According to r2SCAN+rVV10, CsAuCl3 (space group Pm-3m) has a dNN(Au–Cl) of 2.55 Å and a dNN(Cs–Cl) of 3.61 Å.
At the r2SCAN meta-GGA level, Ba2ScGaO5 (space group Imma) shows a u_rms(Ba) along a at 298 K of 0.085 Å, an rms displacement of Ba along the b axis at 298 K of 0.076 Å, a root-mean-square displacement of barium along the c axis at 298 K of 0.080 Å, a u_rms(Sc) along a at 298 K of 0.064 Å, an rms displacement of Sc along the b axis at 298 K of 0.083 Å and a root-mean-square displacement of scandium along the c axis at 298 K of 0.065 Å.
According to r2SCAN meta-GGA, MgPd2Sb (space group P4/mmm) has a reflectance dip wavelength of 490 nm and a reflectance at the local minimum of the reflection spectrum of 42 %.
At the r2SCAN meta-GGA level, Ni3RhSi4 (space group Pm) shows a Ni 3d partial density of states at the Fermi level per eV per Ni atom of 0.26, a Rh 4d partial density of states at the Fermi level per eV per Rh atom of 0.25 and a Si 3p partial density of states at the Fermi level per eV per Si atom of 0.16.
According to r2SCAN meta-GGA, Y3NiIr2In3 (space group P-62m) has an imaginary part of the interband dielectric function at 3 eV of 13 and an imaginary part of the interband dielectric function at 5 eV of 7.7.
At the r2SCAN+rVV10 level, TlInS (space group P21/m) shows a volume-specific absorption cross-section σ_abs/V of a small sphere in H₂O (400–700 nm) of 12 μm²/μm³ and a volume-specific absorption cross-section σ_abs/V of a small sphere in H₂O (700–1350 nm) of 3.3 μm²/μm³.
At the r2SCAN meta-GGA level, Rb2CdPb (space group Cmcm) shows a dNN(Cd–Pb) of 2.85 Å and a dNN(Rb–Pb) of 3.92 Å.
According to r2SCAN+rVV10, C10H6Br4Cl2HgN2 (space group P-4b2) has a magnitude of the Br quadrupole coupling constant of 584 MHz, a highest nuclear quadrupole resonance frequency of bromine of 292 MHz, a Cl-site Vzz of -8.36 ×10²¹ V/m², a chlorine electric field gradient (EFG) asymmetry parameter of 0.35, a magnitude of the Cl quadrupole coupling constant of 16.5 MHz and a highest nuclear quadrupole resonance frequency of chlorine of 8.43 MHz.